First-principles data

When ZrNbSe4 in P2/m is calculated with r²SCAN+rVV10, the g(EF) is 0.41 per eV per atom.
When Sc3ZrGe2C2 in P3m1 is calculated with r²SCAN, the g(EF) is 0.21 per eV per atom.
We ran r²SCAN on LaMoFe11 in Imm2 and found that its g(EF) is 0.65 per eV per atom.
When Ca4ZnGa in P4/mmm is calculated with r²SCAN, the g(EF) is 0.70 per eV per atom.
We ran r²SCAN on Y4AgIn in P4/mmm and found that its g(EF) is 0.68 per eV per atom.
When La2ZnSb4 in P-4m2 is calculated with r²SCAN+rVV10, the g(EF) is 0.37 per eV per atom.
We ran r²SCAN on Cu2InGa2 in P63/mmc and found that its g(EF) is 0.36 per eV per atom.
When TlGdAgTe3 in Cmcm is calculated with r²SCAN+rVV10, the g(EF) is 0.51 per eV per atom.
We ran r²SCAN on YZrP2 in P4/mmm and found that its g(EF) is 0.32 per eV per atom.
When HfTa5Nb6 in Immm is calculated with r²SCAN, the g(EF) is 1.39 per eV per atom.
When Sr2AgSn in P4/mmm is calculated with r²SCAN, the g(EF) is 0.40 per eV per atom.
We ran r²SCAN on Ca3Pd4Ge2 in C2/m and found that its g(EF) is 0.37 per eV per atom.
We ran r²SCAN on ZrTaGe2Sb2 in P4mm and found that its g(EF) is 0.27 per eV per atom.
We ran r²SCAN on Mn3TiS6 in R3 and found that its g(EF) is 0.25 per eV per atom.
When IrZn4 in I4/m is calculated with r²SCAN, the g(EF) is 0.31 per eV per atom.
When Sc4Ni2RhZn in R-3m is calculated with r²SCAN, the g(EF) is 0.59 per eV per atom.